DFT results

SevenNet-l3i5 (machine-learned potential) run on HfTi₂C₂N [I4mm] finished: unit cell volume (Z = 2) = 131.5 Å³
DFT (LDA) run on Ta₃V₃Si₂ [R32] finished: unit-cell volume (hexagonal axes, 24 atoms) = 341.3 Å³
r2SCAN0 run on HfGeF6 [Fm-3m] finished: cell volume (32 atoms) = 606.1 Å³
EAM (force field) run on Zr₂FeCo₂ [Immm] finished: unit cell volume = 148.7 Å³, number of atoms in the cell = 10, volume per atom = 14.87 Å³
DFT-PBEsol run on Sc2ZrO [Cmmm] finished: unit cell volume (Z = 2) = 136.1 Å³
DFT-PBEsol run on V₄CrFe [P4/mmm] finished: unit cell volume = 72.03 Å³, number of formula units Z = 1
RPBE run on GeS [R3m] (remark: doubtful: it relaxed to a cell whose proportions differ from the given one's by over 8%) finished: volume of the unit cell (hexagonal axes) = 136.1 Å³, number of formula units Z = 3
DFT-PBEsol run on TiTaGe [I4/mmm] finished: volume of the unit cell = 200.1 Å³, number of formula units Z = 4
r2SCAN+rVV10 run on B8 MgTe finished: cell volume V = 104.1 Å³, number of atoms in the cell = 4, volume per atom = 26.02 Å³
DFT (r2SCAN) run on La2NiOsO6 [P21/c] finished: unit cell volume (20 atoms) = 247.4 Å³
DFT (r2SCAN) run on ZrPt₂Ga [P4₂/mmc] finished: cell volume V = 266.8 Å³, number of formula units Z = 4, volume per atom = 16.68 Å³
PET-MAD-S 1.6 (machine-learned potential) run on Ru [Cmcm] finished: unit-cell volume = 54.06 Å³, number of atoms in the cell = 4, volume per atom = 13.52 Å³
DFT (r2SCAN) run on Ca3SnH2 [Cmcm] finished: cell volume = 526.3 Å³, number of atoms in the cell = 24, volume per atom = 21.93 Å³
DFT (r2SCAN) run on Y₃Co₂ [Pnnm] finished: volume of the conventional unit cell (Z = 4) = 464.2 Å³, volume per atom = 23.21 Å³
PET-MAD-S 1.6 (machine-learned potential) run on Ga3Se2S [Immm] finished: unit cell volume = 233.8 Å³, number of atoms in the cell = 12, volume per atom = 19.49 Å³
DFT-PBE run on LiBiNb₂O₆ [P4/mmm] finished: volume of the unit cell (10 atoms) = 130.7 Å³
DFT-PBEsol run on ScFe₂In [Fm3̄m] finished: volume of the conventional unit cell = 242.2 Å³, number of atoms in the cell = 16, volume per atom = 15.14 Å³
DFT (r2SCAN) run on Nb₅Sb₄ [I4/m] finished: unit cell volume (Z = 2) = 386.3 Å³
DFT-PBEsol run on Sr3Ca3Au2ZnHg [Amm2] finished: unit cell volume (20 atoms) = 599.4 Å³
DFT-PBE run on LaZrNO₂ [Pmma] finished: conventional cell volume (10 atoms) = 146.4 Å³, volume per atom = 14.64 Å³
Stillinger-Weber (force field) run on Zn₅S₄Se [R3m] finished: unit cell volume (hexagonal axes) = 613.0 Å³, number of formula units Z = 3
r2SCAN+U+rVV10 run on RbMnPuBr₆ [P3̄1c] finished: volume of the conventional unit cell (Z = 2) = 653.0 Å³
r2SCAN+rVV10 run on LiSbClF₅ [P1] finished: volume of the conventional unit cell = 119.0 Å³, number of atoms in the cell = 8
hybrid DFT (HSE06) run on Mg₆CdZnTe₈ [P4/mmm] finished: unit cell volume = 417.3 Å³, number of formula units Z = 1, volume per atom = 26.08 Å³